Task: estimate the DFT (r2SCAN) result for SrRhBi3 (I4mm, #107).
Answer: unit-cell volume (10 atoms) 295.9 Å³

Q: What does DFT (r2SCAN) give for Y2ZnGeO6 (R-3)?
A: The unit-cell volume (hexagonal axes) is 334.1 Å³ and the number of formula units Z is 3.

Task: estimate the DFT (r2SCAN) result for BaAg4Al (P-6m2, #187).
Answer: unit-cell volume 134.8 Å³ and number of formula units Z 1

Task: estimate the DFT (LDA) result for calcite-type aluminum orthoborate.
Answer: unit-cell volume (hexagonal axes) 232.4 Å³ and number of formula units Z 6

Task: estimate the DFT (r2SCAN) result for Ca3PtGa3Si2 (P-62m, #189).
Answer: unit-cell volume (9 atoms) 177.5 Å³ and volume per atom 19.72 Å³

Task: estimate the r2SCAN+rVV10 result for PdB (Cmcm, #63).
Answer: unit-cell volume (Z = 4) 82.53 Å³ and volume per atom 10.32 Å³

Q: What does HSEsol give for CuCd2InSe4 (I-42m, #121)?
A: The unit-cell volume is 414.2 Å³ and the number of formula units Z is 2.

Q: What does DFT (PBE) give for In4YAl3N8 (Cm, #8)?
A: The unit-cell volume (32 atoms) is 450.3 Å³ and the volume per atom is 14.07 Å³.